DFT results

TiPd6Au (P4/mmm, no. 123) was studied in r²SCAN, where its states at the Fermi level per eV per atom of its element (Ti 3d) equals 0.47, its states at the Fermi level per eV per atom of its element (Pd 4d) equals 0.65 and its states at the Fermi level per eV per atom of its element (Au 5d) equals 0.18.
Within r²SCAN, Li2PbCeSe4 (P2/m, no. 10) is found to have a volume of 25 Å³/atom.
Within r²SCAN+DMFT at 600 K with a fixed double counting, Fe5Co2 (R-3m, no. 166) is found to have a magnetic ions' share of the states at the poorer edge of the gap by DMFT, taken as 0 if there is no gap or a wide band sets it of 0.00 % and a mean lasting moment of the Fe atoms by DMFT of 2.00 μB.
Sb2TeSe2 (R3m, no. 160) was studied in r²SCAN+rVV10, where its band centre from the valence band top (filled shells, Te 5p) equals -2.73 eV, its electrons per atom (filled shells, Se 4p) equals 4.5 and its band centre from the valence band top (filled shells, Se 4p) equals -2.98 eV.